DFT results

Calculations on Au4OS in P-43m, no. 215 with MACE-MPA-0 (machine-learned potential) yield a lowest zone-center optical phonon frequency (negative if imaginary) of 35.89 cm-1.

With rev-vdW-DF2, we obtain for a two-dimensional crystal of 1T-HfS2 (2L) a cleavage energy of 0.3 J m⁻².

Calculations on MgZnO2 in P4/mmm, no. 123 with rigid-ion Morse (force field) yield an atomic volume of 9 A^3/atom.

Calculations on B2 ZrRu (+1.5% equibiaxial strain in (001)) with DFT (r2SCAN) (remark: doubtful) yield a Fermi velocity averaged over the Fermi surface of 6.426 10⁵ m/s.

With DFT (PBEsol), we obtain for rock-salt LiCl an a-axis length of 5.061 Å, a density ρ of 2.172 g/cc, a mean NN distance of 2.530 Å, a distance from chlorine to the closest atom in its first coordination shell of 2.530 Å and a longest Cl–X distance (X = first-shell neighbor) of 2.530 Å. As measured, it has a = 5.132 Å (rock salt, X-ray diffraction) and a density of 2.1 g/cm³ (298 K).

With DFT (PBEsol), we obtain for Ag2Al in Pnma, no. 62 a mean linear thermal expansion coefficient at 300 K (full QHA, PBEsol) of 20.4 ppm/K, a fraction of the positive thermal expansion canceled by negative-Grüneisen modes at 300 K (PBEsol) of 0.0 % and a mean linear CTE mismatch vs 21 × 10⁻⁶/K at 300 K (PBEsol) of 3.1 ppm/K. In the lab, Ag2Al (P63/mmc) shows a linear thermal expansion coefficient of 23 10⁻⁶/K (293 K, polycrystalline average derived from measured a- and c-axis expansion, X-ray diffraction).

With a test of r2SCAN's magnetic order (no splitting calculated), we obtain for ZnMn2O3 in Cmc21, no. 36 a HSE06-calculated average altermagnetic (AM) splitting of opposite-spin bands of 0.000 eV.

With DFT (PBEsol), we obtain for InP on In2PAs (ε = +0%) with cation-first stacking a barrier strain magnitude of 1.78 %.